rutile SnO2 (P42/mnm), Cu on Sn's site / r2SCAN with HSE06 band edges / N_unpaired (q = +1): 0.00 / N_unpaired (q = 0): 1 / N_unpaired (q = -1): 2
Ti2RhIrAs2 (Pm), S at the As position, crystallographic site 1b, atomic coordinates (0.12, 0.5, 0.88) / r2SCAN with HSE06 band edges (remark: further charges may be stable) / N_unpaired (q = +1): 0.00 / N_unpaired (q = 0): 1
MgZn7O8 (P3m1), N at the O position, Wyckoff position 1b at (1/3, 2/3, 0.88) / r2SCAN with HSE06 band edges (remark: further charges may be stable) / N_unpaired (q = 0): 1 / N_unpaired (q = -1): 0.00
C14H10N6S4Zn (P21212), N vacancy defect, direct coordinates 0.11 0.05 0.4, Wyckoff symbol 4c / r2SCAN+rVV10 with HSE06 band edges (remark: further charges may be stable) / N_unpaired (q = +1): 0.00 / N_unpaired (q = 0): 1
CuMgVO4 (Cmcm), interstitial H atom / r2SCAN with HSE06 band edges / N_unpaired (q = +1): 0.00 / N_unpaired (q = 0): 1
InAlP2 (P-4m2), Sn on In's site / r2SCAN with HSE06 band edges (remark: further charges may be stable) / N_unpaired (q = +1): 0.00 / N_unpaired (q = 0): 1
rock-salt strontium monoselenide (Fm-3m), Sr vacancy defect / r2SCAN+rVV10 with HSE06 band edges / N_unpaired (q = -1): 1 / N_unpaired (q = -2): 0.00
cubic perovskite caesium calcium fluoride (Pm-3m), native Ca interstitial / r2SCAN with HSE06 band edges / N_unpaired (q = +2): 0.00 / N_unpaired (q = +1): 1 / N_unpaired (q = 0): 0.00
Si2(CN2)N2 (Aea2), Cu at the C position / r2SCAN with HSE06 band edges / N_unpaired (q = 0): 1 / N_unpaired (q = -1): 2 / N_unpaired (q = -2): 1 / N_unpaired (q = -3): 0.00
Na8GeAs4 (Fd-3m), Sb at the Ge position / r2SCAN with HSE06 band edges (remark: further charges may be stable) / N_unpaired (q = +1): 0.00 / N_unpaired (q = 0): 1
Mg2CdS3 (Fdd2), native Mg interstitial / r2SCAN with HSE06 band edges (remark: further charges may be stable) / N_unpaired (q = +2): 0.00 / N_unpaired (q = +1): 1
Mg2SnGeN4 (Pmn21), Al at the Ge position / r2SCAN with HSE06 band edges (remark: further charges may be stable) / N_unpaired (q = 0): 1 / N_unpaired (q = -1): 0.00
Mg2OSe (Pmmn), N at the O position / r2SCAN with HSE06 band edges / N_unpaired (q = +1): 0.00 / N_unpaired (q = 0): 1 / N_unpaired (q = -1): 0.00
AgGaSiS4 (I-4), Ga on the Ag site / r2SCAN with HSE06 band edges / N_unpaired (q = +2): 0.00 / N_unpaired (q = +1): 1 / N_unpaired (q = 0): 0.00 / N_unpaired (q = -2): 0.00
sulvanite-type Cu3TaS4 (P-43m), Ta on Cu's site / r2SCAN with HSE06 band edges / N_unpaired (q = +2): 0.00 / N_unpaired (q = +1): 1 / N_unpaired (q = 0): 0.00 / N_unpaired (q = -1): 1
YZnPO (R-3m), P vacancy / r2SCAN with HSE06 band edges / N_unpaired (q = +1): 0.00 / N_unpaired (q = -1): 0.00 / N_unpaired (q = -2): 1 / N_unpaired (q = -3): 0.00